{"compound": "Ta2Te3 (tantalum telluride)", "space_group": "C2/m", "method": "rev-vdW-DF2", "conventional cell volume [Å³]": 524.2, "number of formula units Z": 4}
{"compound": "zirconium chloride", "space_group": "P2/c", "method": "r2SCAN+D3", "conventional cell volume (10 atoms) [Å³]": 276.0}
{"compound": "WC-type niobium(III) nitride", "method": "PET-OMat-S (machine-learned potential)", "conventional cell volume [Å³]": 22.22, "number of atoms in the cell": 2, "volume per atom [Å³]": 11.11}
{"compound": "beta-K2SO4-type thallous selenate", "method": "vdW-DF2", "conventional cell volume [Å³]": 581.3, "number of atoms in the cell": 28}
{"compound": "C12H14Cl4CuF2N2", "space_group": "P21/c", "method": "r2SCAN+rVV10", "conventional cell volume (Z = 2) [Å³]": 758.8}
{"compound": "CuAl3 intermetallic", "space_group": "P4/mmm", "method": "r²SCAN", "conventional cell volume (4 atoms) [Å³]": 58.42}
{"compound": "Ba2GaBi4 intermetallic", "space_group": "I4/mmm", "method": "r2SCAN+rVV10", "conventional cell volume (14 atoms) [Å³]": 495.7}
{"compound": "PbSnTe2 (lead tin telluride)", "space_group": "Pmm2", "method": "r²SCAN", "conventional cell volume [Å³]": 135.7, "number of formula units Z": 1}
{"compound": "Na2TaNbO6", "space_group": "R3", "method": "GGA-PBEsol", "conventional cell volume (hexagonal axes, 30 atoms) [Å³]": 356.7, "volume per atom [Å³]": 11.89}
{"compound": "In2GaN2As", "space_group": "P3m1", "method": "HSEsol", "conventional cell volume [Å³]": 103.4, "number of formula units Z": 1}
{"compound": "Zn2SnSeS3", "space_group": "Cm", "method": "PBE0", "conventional cell volume (14 atoms) [Å³]": 330.1, "volume per atom [Å³]": 23.58}
{"compound": "Hf4CuZn3 intermetallic", "space_group": "P4/mmm", "method": "GGA-PBEsol", "conventional cell volume (8 atoms) [Å³]": 136.4, "volume per atom [Å³]": 17.05}
{"compound": "TaRh intermetallic", "space_group": "P4/mmm", "method": "LDA", "conventional cell volume (2 atoms) [Å³]": 30.09}
{"compound": "Li2AgPd", "space_group": "Fm-3m", "method": "r²SCAN", "conventional cell volume [Å³]": 225.4, "number of formula units Z": 4}
{"compound": "ThAl3 intermetallic", "space_group": "P63/mmc", "method": "GGA-PBEsol", "conventional cell volume [Å³]": 166.1, "number of atoms in the cell": 8}
{"compound": "TiNi3", "space_group": "Pmmn", "method": "MEAM (force field)", "conventional cell volume (8 atoms) [Å³]": 97.02, "volume per atom [Å³]": 12.13}